Computed values

We ran M06-SX on triclinic In₄AlGaP₄Sb₂ [P1] and found that its theoretical band gap is 0.9 eV.

We ran HSE06 hybrid DFT on bonshtedtite (Na₃Fe(CO₃)(PO₄)) and found that its theoretical least direct gap is 4.04 eV.

We ran r²SCAN+DMFT at 600 K with a fixed double counting, paramagnetic on trigonal Nb₆Mn₆Ge₃SiBAs [P3] (double counting: fixed, bands: r2scan, kelvin: 600) and found that its paramagnet's gap by DMFT is 0.0 eV, its paramagnet's largest lasting local moment along one axis by DMFT is 0.86 μB and its largest instantaneous local moment along one axis by DMFT is 2.18 μB.

We ran DFT (PBEsol) on hexagonal CaNiCuSi [P6̄m2] and found that its density of states within about 0.2 eV of the Fermi level is 0.478 states/eV per atom, its shear modulus (Hill average) is 41.69 GPa, its Young's modulus (Hill average) is 106.8 GPa, its elastic constant C11 is 202.6 GPa, its elastic constant C12 is 76.86 GPa and its elastic constant C13 is 27.59 GPa.

We ran r²SCAN+U on a statistically disordered mixed crystal of V₀.₇₅Ge₀.₂₅O₂ [Pmma] and found that its mixing energy is -1.3 meV/atom, its interaction parameter is -0.021 eV per shared site, its net spin moment is 0.25 μB/atom, its density is 5.04 g/cm³ and its volume above Vegard's law is -0.3 %.

When orthorhombic NdCoO₃ [Pnma] (at 300 kelvin) is calculated with r²SCAN+U, the frequency below which heat is carried (50%) is 61 cm-1 and the frequency below which heat is carried (90%) is 276 cm-1.

We ran r2SCAN meta-GGA on tetragonal PdInSn [P4mm] (under an applied pressure of 4 GPa) and found that its lattice constant a is 3.191 Å, its lattice constant c is 11.87 Å, its density is 9.345 g/cm³ and its mean distance to the nearest neighbour is 2.896 Å.

When Fm-3m SrS(100) on P-4m2 AlInAs2(100) [zincblende (110)] is calculated with r²SCAN+rVV10, the work of separation is 0.393 J/m², the shortest distance across is 2.37 Å and the interface dipole is -1.38 eV.